{"formula": "tetragonal Ti2CoIr2CuGa2", "sg": "P-4m2", "xc": "PBEsol+DMFT", "Sommerfeld coefficient [mJ/(mol K²)]": 30.048}
{"formula": "TiNb2Sb", "sg": "P42/mmc", "xc": "PBEsol+DMFT", "Sommerfeld coefficient [mJ/(mol K²)]": 12.200}